DFT results

rev-vdW-DF2 predicts that boron nitride (BN) in No. 42 (under biaxial strain of -3% in the (010) plane) has a longest B–neighbour distance in the first coordination sphere of 1.407 Å and a lattice strain perpendicular to the (010) planes of -0.298 %.